Calculated properties

compound	symmetry	functional	computed smallest direct gap [eV]
Rb7Mn2F11	I4/mmm	r2SCAN+U	3.81